Crystal & Symmetry & Method & Unit cell volume (32 atoms) [Å³] & Volume per atom [Å³] \\
\hline
Y4GaSe3 & Cmcm & DFT-r2SCAN & 765.4 & 23.92 \\